GGA-PBE gives K₄MgSb₂ [R3̄m] a volume of the unit cell (hexagonal axes, 21 atoms) of 975.5 Å³ and a volume per atom of 46.45 Å³.